Simulation summary

Calculations on GaPd$_{3}$Ag$_{3}$O$_{8}$ [C2/m] with r²SCAN yield a n(Ga 4p) per atom summed over filled states of 0.7, a band center ε_4p − E$_{F}$ of occupied Ga states of -5.42 eV, a n(O 2p) per atom summed over filled states of 4.9 and a band center ε_2p − E$_{F}$ of occupied O states of -4.57 eV.
With r²SCAN, we obtain for Fe$_{5}$V$_{4}$Ti [P4/mmm] a n(Ti 3d) per atom summed over filled states of 2.9, a band center ε_3d − E$_{F}$ of occupied Ti states of -2.11 eV, a n(V 3d) per atom summed over filled states of 3.9, a band center ε_3d − E$_{F}$ of occupied V states of -2.40 eV, a n(Fe 3d) per atom summed over filled states of 6.7 and a band center ε_3d − E$_{F}$ of occupied Fe states of -2.87 eV.